DFT results

r²SCAN+rVV10 gives NaLi2As (space group P63mc) a ρ_calc of 2.47 g/cc, an energy relative to competing phases of 32 meV/atom and a cohesive energy (E_coh) of 2.55 eV/atom.

r²SCAN gives Y3C2 (space group P-3m1) a shear modulus of 29 GPa and an elastic modulus of 75 GPa.

PET-OMAD-S (machine-learned potential) gives BeZnS2 (space group P3m1) (under uniaxial strain of +2% in the [0001] direction) a cell volume per atom of 16.9 A^3/atom.

r²SCAN+rVV10 gives TaNbH2Se4 (space group P-6m2) a formation energy per atom of -0.87 eV/atom.

r²SCAN predicts that Eu2SiN3H (space group Immm) has a cell volume per atom of 11.5 A^3/atom.

r²SCAN predicts that SrCoN (space group Pbcm) has a ρ_calc of 4.96 g/cc, an energy relative to competing phases of -25 meV/atom and a cohesive energy (E_coh) of 4.37 eV/atom.

PBE predicts that a nanosheet of InGaSeTe (bilayer, 180° twist, Te on top of In) has a calculated Eg (direct) of 1.137 eV.

r²SCAN+U gives Tl2VF6 (space group I4/mmm) a ρ_calc of 6.15 g/cc and an energy relative to competing phases of 15 meV/atom.

PBE0 gives calcium ferrate(IV) (space group P21/c) a net magnetic moment μ of 0.00 μB per atom.

r²SCAN predicts that K2PbSnO3 (space group P21) has a cell volume per atom of 22.1 A^3/atom.

PBE predicts that antiperovskite Mn3AgN has a formation energy per atom of -0.08 eV/atom.

r²SCAN gives ZrTiC2 (space group P63/mmc) a ρ_calc of 5.84 g/cc, a cohesive energy (E_coh) of 7.24 eV/atom and a D(EF) of 0.113 per eV per atom.